DFT results

BaAu11Si (C2/m)
functional: r²SCAN
unscreened plasma energy of free electrons: 4.20 eV
least unscreened plasma energy over polarisations: 3.88 eV
plasmonic quality −ε1/ε2 at 633 nm: 0.76
sunlight absorbed by an opaque piece: 33 %
daylight through a 10 nm film: 34 %
width of hyperbolic range: 0.00 eV

Y8AuSe4S3 (R-3m)
functional: r²SCAN
unscreened plasma energy of free electrons: 2.99 eV
least unscreened plasma energy over polarisations: 2.65 eV
lowest plasmon: 16.49 eV
plasmonic quality −ε1/ε2 at 633 nm: 0.37
sunlight absorbed by an opaque piece: 48 %
daylight through a 10 nm film: 52 %

Ca3Pt2Zn4 (C2/m)
functional: r²SCAN
unscreened plasma energy of free electrons: 4.26 eV
least unscreened plasma energy over polarisations: 3.40 eV
lowest plasmon: 11.30 eV
plasmonic quality −ε1/ε2 at 633 nm: 0.54
sunlight absorbed by an opaque piece: 35 %
daylight through a 10 nm film: 34 %

ScIr2Ga (P4/mmm)
functional: r²SCAN
unscreened plasma energy of free electrons: 3.68 eV
least unscreened plasma energy over polarisations: 0.99 eV
lowest plasmon: 13.52 eV
sunlight absorbed by an opaque piece: 47 %
daylight through a 10 nm film: 19 %
width of hyperbolic range: 0.21 eV

full-Heusler Ru2CrAl (Fm-3m)
functional: r²SCAN
unscreened plasma energy of free electrons: 2.59 eV
lowest plasmon: 20.11 eV
sunlight absorbed by an opaque piece: 40 %
daylight through a 10 nm film: 10 %
mean interband ε2 from 800 to 2500 nm: 23

Co2Ni5Ir (Immm)
functional: r²SCAN
unscreened plasma energy of free electrons: 4.90 eV
least unscreened plasma energy over polarisations: 4.04 eV
plasmonic quality −ε1/ε2 at 633 nm: 0.49
sunlight absorbed by an opaque piece: 29 %
daylight through a 10 nm film: 14 %
width of hyperbolic range: 0.00 eV

Ca3Cu4Si4 (Immm)
functional: r²SCAN
unscreened plasma energy of free electrons: 3.95 eV
least unscreened plasma energy over polarisations: 3.58 eV
lowest plasmon: 14.84 eV
sunlight absorbed by an opaque piece: 50 %
daylight through a 10 nm film: 38 %
width of hyperbolic range: 0.00 eV

ScRh4 (I4/m)
functional: r²SCAN
unscreened plasma energy of free electrons: 3.99 eV
least unscreened plasma energy over polarisations: 3.62 eV
lowest plasmon: 9.81 eV
plasmonic quality −ε1/ε2 at 633 nm: 0.37
sunlight absorbed by an opaque piece: 29 %
daylight through a 10 nm film: 10 %

Fe5Cu (Cmmm)
functional: r²SCAN
unscreened plasma energy of free electrons: 6.02 eV
least unscreened plasma energy over polarisations: 5.88 eV
lowest plasmon: 15.41 eV
plasmonic quality −ε1/ε2 at 633 nm: 0.21
sunlight absorbed by an opaque piece: 36 %
daylight through a 10 nm film: 27 %

Ti4CrMn5 (P4/mmm)
functional: r²SCAN
unscreened plasma energy of free electrons: 4.45 eV
least unscreened plasma energy over polarisations: 4.00 eV
lowest plasmon: 16.01 eV
sunlight absorbed by an opaque piece: 44 %
daylight through a 10 nm film: 29 %
width of hyperbolic range: 0.00 eV

HfTi2NbC4 (P2/m)
functional: r²SCAN
unscreened plasma energy of free electrons: 5.15 eV
least unscreened plasma energy over polarisations: 5.05 eV
lowest plasmon: 22.70 eV
sunlight absorbed by an opaque piece: 52 %
daylight through a 10 nm film: 27 %
width of hyperbolic range: 0.00 eV

Mg2Zn4Ga5 (Immm)
functional: r²SCAN
unscreened plasma energy of free electrons: 7.55 eV
least unscreened plasma energy over polarisations: 6.57 eV
lowest plasmon: 13.26 eV
plasmonic quality −ε1/ε2 at 633 nm: 1.3
sunlight absorbed by an opaque piece: 15 %
daylight through a 10 nm film: 11 %